| Compound | Symmetry | Method | Result |
|---|---|---|---|
| Sr<sub>2</sub>LaAgTe<sub>4</sub> | P2/m, monoclinic | r2SCAN+rVV10 | volume of the unit cell 274.5 Å³; number of formula units Z 1 |
| Ca<sub>4</sub>AuO<sub>5</sub> | I4/m, tetragonal | MACE-MPA-0 (machine-learned potential) | volume of the conventional unit cell (Z = 2) 282.8 Å³ |
| AuAg<sub>2</sub>In<sub>4</sub> | C2/m, monoclinic | r2SCAN meta-GGA | conventional cell volume (14 atoms) 313.8 Å³ |
| CaScSn6 | P4/mmm | PET-OMat-S (machine-learned potential) | unit cell volume 208.5 Å³; number of formula units Z 1; volume per atom 26.06 Å³ |
| AlBP<sub>2</sub> | P3m1, trigonal | GGA-PBE | unit cell volume 64.68 Å³; number of atoms in the cell 4 |
| BaZn<sub>2</sub>O<sub>3</sub> | Immm, orthorhombic | r2SCAN meta-GGA | conventional cell volume (12 atoms) 160.7 Å³ |
| ZrRh<sub>2</sub>Ni | P4/mmm, tetragonal | r2SCAN meta-GGA | unit cell volume (4 atoms) 57.80 Å³ |
| Lu<sub>2</sub>RhNi | P4/mmm, tetragonal | GGA-PBEsol | volume of the unit cell (Z = 1) 70.71 Å³; volume per atom 17.68 Å³ |
| Ga2O3 | R3m | r2SCAN+rVV10 | cell volume V (hexagonal axes, 15 atoms) 151.8 Å³; volume per atom 10.12 Å³ |
| NiCu<sub>4</sub>Al<sub>7</sub> | Pmmm, orthorhombic | GGA-PBE | volume of the unit cell 188.4 Å³; number of formula units Z 1; volume per atom 15.70 Å³ |
| TaV<sub>5</sub>Rh<sub>2</sub> | P-4m2, tetragonal | GGA-PBEsol | cell volume 110.2 Å³; number of atoms in the cell 8; volume per atom 13.77 Å³ |
| Cu<sub>5</sub>AgSi | P4/mmm, tetragonal | r2SCAN+SOC | cell volume (7 atoms) 93.19 Å³ |
| Li2TlGaSe4 | I-4 | r2SCAN meta-GGA | cell volume 405.2 Å³; number of atoms in the cell 16 |
| zinc(II) oxide (ZnO) | - | rigid-ion Morse (force field) | conventional cell volume (4 atoms) 46.52 Å³ |
| FePt<sub>3</sub>Ga | C2/c, monoclinic | GGA-PBEsol | conventional cell volume 285.2 Å³; number of formula units Z 4; volume per atom 14.26 Å³ |
| PbMg2Cl6 | P-31m | HSEsol | unit cell volume (Z = 1) 221.4 Å³ |
| Cd3HgS4 | Amm2 | HSE06 hybrid DFT | cell volume V 410.9 Å³; number of formula units Z 2 |
| Ta<sub>3</sub>TiW<sub>2</sub>Pt<sub>2</sub> | I4mm, tetragonal | HSE06 hybrid DFT | cell volume V (16 atoms) 263.2 Å³ |
| CsKAl<sub>2</sub>Te<sub>4</sub> | C2, monoclinic | GGA-PBEsol | unit-cell volume 605.2 Å³; number of formula units Z 2; volume per atom 37.82 Å³ |
| HfRuNiSi<sub>2</sub> | I-4m2, tetragonal | PET-OMat-S (machine-learned potential) | unit cell volume (10 atoms) 145.1 Å³ |
| Ga<sub>7</sub>P<sub>3</sub>As<sub>4</sub> | R3m, rhombohedral | r2SCAN meta-GGA | cell volume V (hexagonal axes, 42 atoms) 909.3 Å³ |
| Co3RuGa4 | Im-3m | GGA-PBEsol | cell volume V 192.0 Å³; number of formula units Z 2 |
| La<sub>4</sub>PtAu<sub>2</sub>Pb | Cm, monoclinic | GGA-PBEsol | volume of the unit cell (32 atoms) 879.4 Å³ |
| cobalt monotelluride (CoTe) | I-4m2, tetragonal | GGA-PBEsol | unit-cell volume 86.61 Å³; number of formula units Z 2 |